Calculated properties

r2SCAN predicts that the (100) tetragonal V5S4 surface in I4/m (S-terminated, with V beneath) has a moment within spheres of topmost atoms (V) of 1.97 μB.
r2SCAN predicts that cubic Ta3Zn in Fm-3m has an energy of formation of 0.1 eV per atom.